Simulation summary

- Nb₂W₃Mo₂(101̄1) surface (R3̄m), Nb-terminated, with Mo beneath: r2SCAN surface formation energy 3.29 J/m^2
- BiNiSe (P213), (201) surface, ending in Ni over BiSe2: r2SCAN surface formation energy 0.53 J/m^2
- Sr2W2N5 (C2/m), (100) surface, ending in N over W: r2SCAN surface formation energy 1.00 J/m^2
- Pb₂Te₇O₁₆(311̄) surface (C2): r2SCAN surface formation energy 0.26 J/m^2
- KAg₉Al₂(101) surface (I4₁/amd): r2SCAN surface formation energy 0.78 J/m^2
- Pb₇HfSn₈Te₁₆(111̄) surface (C2/m): r2SCAN+rVV10 surface formation energy 0.43 J/m^2
- ClO₂F(001) surface (P2₁2₁2₁): r2SCAN surface formation energy 0.05 J/m^2
- Au2GaSn2 (Cmc21), (010) surface, 13.0 Å film: r2SCAN+SOC (remark: doubtful: it includes the strain energy of another functional's geometry) surface formation energy 0.67 J/m^2
- Li₂SrSiS₄(110) surface (I4̄2m): r2SCAN surface formation energy 0.57 J/m^2
- TaNb₈(301) surface (I4/mmm): r2SCAN surface formation energy 2.26 J/m^2
- LiInSi(331) surface (F4̄3m): r2SCAN+rVV10 (remark: perhaps lowered by a distortion) surface formation energy 0.74 J/m^2
- Zr₄CN(211) surface (Imma): r2SCAN surface formation energy 2.00 J/m^2
- CoNiSi(110) surface (Pnma), 5.9 Å film: r2SCAN surface formation energy 2.14 J/m^2
- IrCu(100) surface (P4/nmm), 10.8 Å film: r2SCAN surface formation energy 2.57 J/m^2
- Be2Sb2O7 (P-1), (101) surface: PBEsol surface formation energy 1.03 J/m^2
- Sr16Bi8AuSc7O48 (P-1), (1-10) surface: r2SCAN (remark: may be polar) surface formation energy 1.14 J/m^2
- YRhGe(101) surface (Pnma), Y₂Ge-terminated, with Rh beneath: r2SCAN surface formation energy 1.20 J/m^2
- CoSn3 (Cmce), (110) surface, ending in half a plane of Sn over half a plane of Sn and Sn: r2SCAN surface formation energy 0.78 J/m^2
- CaIrSn2 (Cmcm), (010) surface: r2SCAN surface formation energy 0.74 J/m^2
- YAg₂(112) surface (I4/mmm): r2SCAN+rVV10 surface formation energy 1.37 J/m^2
- Al₂GeS(110) surface (I4̄2d), 9.9 Å film: WC (remark: doubtful: it includes the strain energy of another functional's geometry) surface formation energy 0.71 J/m^2
- HfWN(112̄0) surface (P3m1), 4.7 Å film: PBEsol surface formation energy 2.54 J/m^2
- TcNi (I41/amd), (111) surface, no spin: r2SCAN surface formation energy 2.85 J/m^2
- La3Pt2Si3 (Cmcm), (041) surface: r2SCAN surface formation energy 1.06 J/m^2